formula  space group  system  theory  remark  H2 dissociation barrier starting from the gas-phase molecule at the r2SCAN level [eV]  r2SCAN activation energy for dissociation of adsorbed H2 [eV]  ETS for H2 dissociation in r2SCAN [eV]  energy of dissociatively adsorbed H2 with adjacent fragments, using the r²SCAN functional [eV]
YPdSi3  I4mm  (100) surface  r²SCAN  on (100), nearest to Si and Y  0.79  0.99  0.79  0.73